{"compound": "Cr7Se8", "space_group": "C2/m", "method": "MACE-MPA-0 (machine-learned potential)", "cell volume (30 atoms) [Å³]": 583.9}
{"compound": "Au2GaAlS4", "space_group": "I-4", "method": "GGA-PBE", "cell volume (16 atoms) [Å³]": 344.2}
{"compound": "Co3PtSi4", "space_group": "R3", "method": "r2SCAN meta-GGA", "cell volume (hexagonal axes, Z = 3) [Å³]": 275.3}
{"compound": "GeSi5", "space_group": "I-4m2", "method": "Tersoff (force field)", "cell volume (12 atoms) [Å³]": 245.2, "volume per atom [Å³]": 20.44}
{"compound": "Pb4Zn3S7", "space_group": "R3m", "method": "PET-OMat-S (machine-learned potential)", "remark": "doubtful: it relaxed to a cell whose proportions differ from the given one's by over 8%", "cell volume (hexagonal axes, Z = 3) [Å³]": 1044}
{"compound": "Pb2GeSn", "space_group": "R-3m", "method": "TM", "cell volume (hexagonal axes) [Å³]": 832.3, "number of formula units Z": 6, "volume per atom [Å³]": 34.68}
{"compound": "C15 HfCo2", "space_group": "Fd-3m", "method": "GGA-PBEsol", "cell volume [Å³]": 310.3, "number of formula units Z": 8, "volume per atom [Å³]": 12.93}
{"compound": "HfNiAs", "space_group": "P-6m2", "method": "r2SCAN meta-GGA", "cell volume (Z = 1) [Å³]": 46.71}
{"compound": "Fe2Pd5In", "space_group": "P4/mmm", "method": "r2SCAN meta-GGA", "cell volume [Å³]": 119.4, "number of atoms in the cell": 8}
{"compound": "rock-salt TlBr", "space_group": "Fm-3m", "method": "optB88-vdW", "cell volume (Z = 4) [Å³]": 299.5}
{"compound": "Na4WO5", "space_group": "I4", "method": "SevenNet-l3i5 (machine-learned potential)", "cell volume (Z = 2) [Å³]": 267.6}
{"compound": "CdBe2S3", "space_group": "Cmc2_1", "method": "r2SCAN+rVV10", "cell volume (24 atoms) [Å³]": 412.6, "volume per atom [Å³]": 17.19}